Calculated properties

Crystal & Symmetry & System & Theory & Lattice thermal conductivity [W/(m K)] & Lattice thermal conductivity without isotope scattering [W/(m K)] & Lattice thermal conductivity κ_L for 100 nm grains [W/(m K)] & Lattice thermal diffusivity α_L [mm²/s] & Volumetric heat capacity at constant volume [MJ/(m³ K)] & Mode-heat-capacity-weighted average anharmonic linewidth as a percentage of frequency \\
\hline
Sn3Sr2O8 & P63mc & at 600 K & r²SCAN & 2.6 & 2.6 & 2.1 & 1.0 & 2.50 & 3.6 \\